{"formula": "Sc4Hf3TaN8", "sg": "R-3m", "xc": "r2SCAN", "states at Fermi level with spin-orbit coupling [per eV per atom]": 0.25, "cohesive energy with spin-orbit coupling [eV/atom]": 7.00}
{"formula": "RuIrPdPt", "sg": "P4mm", "xc": "r2SCAN", "states at Fermi level with spin-orbit coupling [per eV per atom]": 0.89}
{"formula": "Ca5Pt2In", "sg": "I4/mcm", "xc": "r2SCAN", "states at Fermi level with spin-orbit coupling [per eV per atom]": 0.31}
{"formula": "Ti2Ta3W", "sg": "P-1", "xc": "r2SCAN", "states at Fermi level with spin-orbit coupling [per eV per atom]": 1.17, "cohesive energy with spin-orbit coupling [eV/atom]": 6.58}
{"formula": "Sr4Au5Ge3", "sg": "Cm", "xc": "r2SCAN", "states at Fermi level with spin-orbit coupling [per eV per atom]": 0.31}
{"formula": "MgPd9Sn2", "sg": "P4/mmm", "xc": "r2SCAN", "states at Fermi level with spin-orbit coupling [per eV per atom]": 0.64}
{"formula": "TlMo6S8", "sg": "R-3", "xc": "r2SCAN", "states at Fermi level with spin-orbit coupling [per eV per atom]": 0.67}
{"formula": "Ta2Fe", "sg": "P-3m1", "xc": "r2SCAN", "states at Fermi level with spin-orbit coupling [per eV per atom]": 0.85, "cohesive energy with spin-orbit coupling [eV/atom]": 6.47}
{"formula": "Ca2NpN3", "sg": "C2/m", "xc": "r2SCAN", "states at Fermi level with spin-orbit coupling [per eV per atom]": 0.14}
{"formula": "BaPtSb2", "sg": "P2/m", "xc": "r²SCAN+rVV10", "states at Fermi level with spin-orbit coupling [per eV per atom]": 0.13}
{"formula": "TiV2Sn", "sg": "P42/mmc", "xc": "r2SCAN", "states at Fermi level with spin-orbit coupling [per eV per atom]": 0.66}
{"formula": "ScPd12Sn3", "sg": "P4/mmm", "xc": "r2SCAN", "states at Fermi level with spin-orbit coupling [per eV per atom]": 0.18}
{"formula": "Sb3TeSe6", "sg": "P21/m", "xc": "r²SCAN+rVV10", "states at Fermi level with spin-orbit coupling [per eV per atom]": 0.11}
{"formula": "Ca6MgAu2", "sg": "Immm", "xc": "r2SCAN", "states at Fermi level with spin-orbit coupling [per eV per atom]": 0.79}
{"formula": "Na3PaU2S6", "sg": "C2/m", "xc": "r2SCAN", "states at Fermi level with spin-orbit coupling [per eV per atom]": 0.25}
{"formula": "SrMg2Sn2", "sg": "I4/mmm", "xc": "r2SCAN", "states at Fermi level with spin-orbit coupling [per eV per atom]": 0.26}
{"formula": "Zr6IrGe2", "sg": "P-62m", "xc": "r2SCAN", "states at Fermi level with spin-orbit coupling [per eV per atom]": 1.08}
{"formula": "Remeika phase Yb3Co4Ge13", "xc": "r2SCAN", "states at Fermi level with spin-orbit coupling [per eV per atom]": 0.89}
{"formula": "W2Co3Rh3", "sg": "Pm", "xc": "r2SCAN", "states at Fermi level with spin-orbit coupling [per eV per atom]": 0.56, "cohesive energy with spin-orbit coupling [eV/atom]": 5.69}
{"formula": "Ra4TeI5", "sg": "Immm", "xc": "r²SCAN+rVV10", "states at Fermi level with spin-orbit coupling [per eV per atom]": 0.34}
{"formula": "NdPuSbI2", "sg": "P3m1", "xc": "r²SCAN+rVV10", "states at Fermi level with spin-orbit coupling [per eV per atom]": 0.57}
{"formula": "Sb3Se4", "sg": "R-3m", "xc": "r²SCAN+rVV10", "states at Fermi level with spin-orbit coupling [per eV per atom]": 0.44}
{"formula": "Co2Rh4Ir5", "sg": "C2/m", "xc": "r2SCAN", "states at Fermi level with spin-orbit coupling [per eV per atom]": 1.07, "cohesive energy with spin-orbit coupling [eV/atom]": 5.65}
{"formula": "Ta4SiP", "sg": "P4/mcc", "xc": "r2SCAN", "states at Fermi level with spin-orbit coupling [per eV per atom]": 0.64, "cohesive energy with spin-orbit coupling [eV/atom]": 7.01}